Simulation summary

Rb₃GdBr₆ (C2, no. 5)
functional: r2SCAN+rVV10
energy above hull: 70 meV/atom
cohesive energy: 3.59 eV/atom
density: 3.44 g/cm³

zinc(II) sulfide (P3m1, no. 156), antisite S on the Zn sublattice, Wyckoff site 1b, x = 1/3, y = 2/3, z = 0.13
functional: HSE06 hybrid DFT
transition level above valence band (+2/+1): 0.06 eV
transition level below conduction band (+2/+1): 3.32 eV
transition level above valence band (+1/0): 0.71 eV
transition level below conduction band (+1/0): 2.68 eV
transition level above valence band (0/-1): 2.00 eV
transition level below conduction band (0/-1): 1.39 eV

Sr3YAl8 (R3m)
functional: r2SCAN meta-GGA
bulk modulus: 59 GPa

HfRhBi (F-43m), holes
functional: r2SCAN+SOC
remark: The undoped crystal's own electrons and holes change the coefficient by 10 μV/K or more up to 10¹⁸ per cm³ at 600 K and up to 10¹⁹ at 900 K, and the second set's often at heavier doping and lower temperature too. Those values hang on the gap, and on giving electrons and holes the same relaxation time. HSE06 gives these bands a gap of 0.76 eV
Seebeck coefficient at 600 K (doping 1e+18 per cm³): 549 μV/K
Seebeck coefficient at 600 K (doping 1e+19 per cm³): 415 μV/K
Seebeck coefficient at 600 K (doping 1e+20 per cm³): 227 μV/K
Seebeck coefficient at 600 K (doping 1e+21 per cm³): 86 μV/K